Calculated properties

ordered Sr0.5Ca1.5Sn (Pmc2_1)
functional: r2SCAN with spin–orbit coupling
remark: The undoped crystal's own electrons and holes change the coefficient by 10 μV/K or more up to 10¹⁸ per cm³ at 600 K and up to 10¹⁹ at 900 K, and the second set's often at heavier doping and lower temperature too. Those values, of which some even have their sign reversed, hang on the gap, and on giving electrons and holes the same relaxation time. r2SCAN usually makes a gap too narrow. HSE06 gives these bands a gap of 0.57 eV
undoped thermopower at 300 K with ∇T along c: 589 μV K⁻¹
undoped thermopower at 600 K with ∇T along c: 279 μV K⁻¹
undoped thermopower at 900 K with ∇T along c: 137 μV K⁻¹